With r²SCAN, we obtain for LaRh2B2O (space group #139) a unit cell volume of 152.1 Å³ and a number of formula units Z of 2.
With PBEsol, we obtain for CaC4Se4 (space group #141) a unit cell volume (Z = 4) of 959.5 Å³ and a volume per atom of 26.65 Å³.
Calculations on InGa2N3 (space group P3m1) with LDA yield a unit cell volume (12 atoms) of 148.1 Å³.
With r²SCAN, we obtain for Rb4K2Fe2O5 (space group C2/m) a unit cell volume of 554.1 Å³, a number of atoms in the cell of 26 and a volume per atom of 21.31 Å³.
Calculations on the tin silicide Sn5Si (space group #156) with PBEsol yield a unit cell volume (Z = 1) of 191.9 Å³.
Calculations on ZrTeHI (space group R3m) with rev-vdW-DF2 yield a unit cell volume (hexagonal axes, 12 atoms) of 281.5 Å³.
Calculations on V3Mo (space group C2/m) with r²SCAN yield a unit cell volume of 110.5 Å³, a number of atoms in the cell of 8 and a volume per atom of 13.81 Å³.
Calculations on intermetallic NiRh7Pd2 (space group #5) with HSE06 (remark: doubtful: the cell isn't fully relaxed) yield a unit cell volume (Z = 2) of 283.3 Å³.
Calculations on YIn2Pb (space group P4/mmm) with revTPSS yield a unit cell volume of 100.6 Å³ and a number of formula units Z of 1.
With r²SCAN, we obtain for the yttrium rhodium germanide YRh4Ge6 (space group #121) a unit cell volume of 384.1 Å³ and a number of formula units Z of 2.
With rev-vdW-DF2, we obtain for the zirconium platinum selenide ZrPt2Se6 (space group #12) a unit cell volume (Z = 2) of 420.0 Å³ and a volume per atom of 23.34 Å³.
Calculations on the palladium antimonide Pd5Sb (space group #12) with r²SCAN yield a unit cell volume of 188.3 Å³, a number of formula units Z of 2 and a volume per atom of 15.69 Å³.
With PET-OMat-S (machine-learned potential), we obtain for ScIrCoIn (space group I-4m2) a unit cell volume of 129.0 Å³, a number of atoms in the cell of 8 and a volume per atom of 16.13 Å³.
Calculations on NaIn2Br3 (space group Immm) with SevenNet-0 (machine-learned potential) yield a unit cell volume (12 atoms) of 406.1 Å³ and a volume per atom of 33.84 Å³.
With WC, we obtain for CdZnSeTe (space group #156) a unit cell volume of 114.2 Å³, a number of formula units Z of 1 and a volume per atom of 28.56 Å³.
Calculations on La3Si2N3O4 (space group #119) with SevenNet-0 (machine-learned potential) yield a unit cell volume (Z = 2) of 288.6 Å³.